Computed values

At the r2SCAN+rVV10 and r2SCAN level, SbAs3Se6 (space group P21/m, no. 11) shows a position of the strongest infrared absorption band of 76 cm⁻¹, an intensity of the strongest IR band of 1489 km/mol, a total IR intensity of 5239 km/mol and a max. polar LO freq. of 266 cm⁻¹. According to r2SCAN and HSE06, SrMnOSe (space group P21/m) has a position of the strongest infrared absorption band of 562 cm⁻¹, an intensity of the strongest IR band of 664 km/mol, a total IR intensity of 1560 km/mol and a max. polar LO freq. of 644 cm⁻¹. According to DFT (r2SCAN), Sr3NaSbO6 (space group R-3c, no. 167) has a position of the strongest infrared absorption band of 353 cm⁻¹, an intensity of the strongest IR band of 1508 km/mol, a total IR intensity of 6328 km/mol and a max. polar LO freq. of 644 cm⁻¹. At the DFT (r2SCAN) level, TaNdSr2O6 (space group P21/c, no. 14) shows a position of the strongest infrared absorption band of 256 cm⁻¹, an intensity of the strongest IR band of 1549 km/mol, a total IR intensity of 11344 km/mol and a max. polar LO freq. of 678 cm⁻¹. At the r2SCAN+U and HSE06 level, MnMg2O4 (space group P4122, no. 91) shows a position of the strongest infrared absorption band of 470 cm⁻¹, an intensity of the strongest IR band of 769 km/mol, a total IR intensity of 4882 km/mol and a max. polar LO freq. of 764 cm⁻¹. At the r2SCAN+rVV10 and r2SCAN level, B1 PbTe shows a position of the strongest infrared absorption band of 35 cm⁻¹, an intensity of the strongest IR band of 1233 km/mol, a total IR intensity of 1233 km/mol and a max. polar LO freq. of 119 cm⁻¹. Measurements on it find a zone-centre LO phonon of 114 cm⁻¹ (temperature-independent, neutron scattering and tunneling). At the r2SCAN and HSE06 level, IrF4 (space group Fdd2, no. 43) shows a position of the strongest infrared absorption band of 518 cm⁻¹, an intensity of the strongest IR band of 374 km/mol, a total IR intensity of 1116 km/mol and a max. polar LO freq. of 713 cm⁻¹. According to PBEsol+U, IrLi8O6 (space group R-3, no. 148) has a position of the strongest infrared absorption band of 563 cm⁻¹, an intensity of the strongest IR band of 4282 km/mol, a total IR intensity of 8627 km/mol and a max. polar LO freq. of 734 cm⁻¹. At the r2SCAN+U and HSE06 level, Ti3Na2Cl8 (space group C2/m, no. 12) shows a position of the strongest infrared absorption band of 256 cm⁻¹, an intensity of the strongest IR band of 389 km/mol, a total IR intensity of 1668 km/mol and a max. polar LO freq. of 309 cm⁻¹. According to r2SCAN+rVV10 and r2SCAN, MoO2(NO3)2 (space group P21/c) has a position of the strongest infrared absorption band of 1641 cm⁻¹, an intensity of the strongest IR band of 1867 km/mol, a total IR intensity of 6130 km/mol and a max. polar LO freq. of 1712 cm⁻¹. At the DFT (r2SCAN) level, Ba2NH (space group R-3m) shows a position of the strongest infrared absorption band of 101 cm⁻¹, an intensity of the strongest IR band of 3784 km/mol, a total IR intensity of 8735 km/mol and a max. polar LO freq. of 800 cm⁻¹. At the r2SCAN+rVV10 and r2SCAN level, ZnSrBaP2 (space group Cmc21, no. 36) shows a position of the strongest infrared absorption band of 228 cm⁻¹, an intensity of the strongest IR band of 780 km/mol, a total IR intensity of 2430 km/mol and a max. polar LO freq. of 298 cm⁻¹. At the DFT (r2SCAN) level, Na3Y3(BO3)4 (space group P63mc) shows a position of the strongest infrared absorption band of 1326 cm⁻¹, an intensity of the strongest IR band of 4660 km/mol, a total IR intensity of 17364 km/mol and a max. polar LO freq. of 1409 cm⁻¹. According to DFT (r2SCAN), Mg2O5S (space group C2/m, no. 12) has a position of the strongest infrared absorption band of 1230 cm⁻¹, an intensity of the strongest IR band of 896 km/mol, a total IR intensity of 4773 km/mol and a max. polar LO freq. of 1313 cm⁻¹. At the DFT (r2SCAN) level, ZrBa3F10 (space group Cmcm, no. 63) shows a position of the strongest infrared absorption band of 438 cm⁻¹, an intensity of the strongest IR band of 543 km/mol, a total IR intensity of 3778 km/mol and a max. polar LO freq. of 548 cm⁻¹. At the r2SCAN+rVV10 and r2SCAN level, RbLaSe2 (space group R-3m) shows a position of the strongest infrared absorption band of 123 cm⁻¹, an intensity of the strongest IR band of 661 km/mol, a total IR intensity of 805 km/mol and a max. polar LO freq. of 198 cm⁻¹. At the r2SCAN+rVV10 and r2SCAN level, MgGeF4 (space group C2, no. 5) shows a position of the strongest infrared absorption band of 435 cm⁻¹, an intensity of the strongest IR band of 323 km/mol, a total IR intensity of 1708 km/mol and a max. polar LO freq. of 634 cm⁻¹. At the DFT (r2SCAN) level, Cu2CaGeS4 (space group I-42m, no. 121) shows a position of the strongest infrared absorption band of 244 cm⁻¹, an intensity of the strongest IR band of 700 km/mol, a total IR intensity of 2043 km/mol and a max. polar LO freq. of 411 cm⁻¹. According to DFT (r2SCAN), monoclinic Mo2ZrO8 (space group C2/c, no. 15) has a position of the strongest infrared absorption band of 554 cm⁻¹, an intensity of the strongest IR band of 2977 km/mol, a total IR intensity of 12564 km/mol and a max. polar LO freq. of 1024 cm⁻¹. According to r2SCAN+rVV10 and r2SCAN, SnBaS2 (space group P21/c, no. 14) has a position of the strongest infrared absorption band of 191 cm⁻¹, an intensity of the strongest IR band of 313 km/mol, a total IR intensity of 1615 km/mol and a max. polar LO freq. of 309 cm⁻¹. According to r2SCAN+U and PBEsol+U, MoTi2Sr3O9 (space group C2/m, no. 12) has a position of the strongest infrared absorption band of 283 cm⁻¹, an intensity of the strongest IR band of 3827 km/mol, a total IR intensity of 27788 km/mol and a max. polar LO freq. of 817 cm⁻¹. At the DFT (r2SCAN) level, MgRb2H4 (space group Pnma, no. 62) shows a position of the strongest infrared absorption band of 544 cm⁻¹, an intensity of the strongest IR band of 1788 km/mol, a total IR intensity of 8946 km/mol and a max. polar LO freq. of 1380 cm⁻¹. At the r2SCAN+U and HSE06 level, IrNiBa2O6 (space group Fm-3m, no. 225) shows a position of the strongest infrared absorption band of 573 cm⁻¹, an intensity of the strongest IR band of 4970 km/mol, a total IR intensity of 9621 km/mol and a max. polar LO freq. of 690 cm⁻¹. At the DFT (r2SCAN) level, SrAu2S4 (space group I41/a) shows a position of the strongest infrared absorption band of 354 cm⁻¹, an intensity of the strongest IR band of 156 km/mol, a total IR intensity of 698 km/mol and a max. polar LO freq. of 360 cm⁻¹. According to DFT (r2SCAN), TlBa2(OH)7 (space group C2/c) has a position of the strongest infrared absorption band of 3271 cm⁻¹, an intensity of the strongest IR band of 3488 km/mol, a total IR intensity of 9834 km/mol and a max. polar LO freq. of 3778 cm⁻¹. According to r2SCAN+rVV10 and r2SCAN, Cd3Mg2Se5 (space group I-4m2, no. 119) has a position of the strongest infrared absorption band of 280 cm⁻¹, an intensity of the strongest IR band of 726 km/mol, a total IR intensity of 2059 km/mol and a max. polar LO freq. of 320 cm⁻¹. According to DFT (r2SCAN), antifluorite Mg2Si has a position of the strongest infrared absorption band of 284 cm⁻¹, an intensity of the strongest IR band of 2124 km/mol, a total IR intensity of 2124 km/mol and a max. polar LO freq. of 353 cm⁻¹. Experiment gives it a zone-centre LO phonon of 350 cm⁻¹ (300 K, free-carrier Drude term subtracted, dispersive Fourier reflection spectroscopy). According to DFT (r2SCAN), Li10N3Br (space group P-6m2, no. 187) has a position of the strongest infrared absorption band of 460 cm⁻¹, an intensity of the strongest IR band of 2093 km/mol, a total IR intensity of 6939 km/mol and a max. polar LO freq. of 749 cm⁻¹. According to r2SCAN+rVV10 and r2SCAN, Sn2CaSe3 (space group Immm, no. 71) has a position of the strongest infrared absorption band of 1 cm⁻¹, an intensity of the strongest IR band of 1458 km/mol, a total IR intensity of 3780 km/mol and a max. polar LO freq. of 219 cm⁻¹. At the DFT (r2SCAN) level, NbInB2O6 (space group Pmn21, no. 31) shows a position of the strongest infrared absorption band of 1323 cm⁻¹, an intensity of the strongest IR band of 3654 km/mol, a total IR intensity of 14886 km/mol and a max. polar LO freq. of 1521 cm⁻¹. According to DFT (r2SCAN), ScYSi2O7 (space group C2, no. 5) has a position of the strongest infrared absorption band of 915 cm⁻¹, an intensity of the strongest IR band of 2143 km/mol, a total IR intensity of 10125 km/mol and a max. polar LO freq. of 1128 cm⁻¹. According to r2SCAN+rVV10 and r2SCAN, Cs2TlCl5 (space group Pnma) has a position of the strongest infrared absorption band of 76 cm⁻¹, an intensity of the strongest IR band of 166 km/mol, a total IR intensity of 952 km/mol and a max. polar LO freq. of 279 cm⁻¹.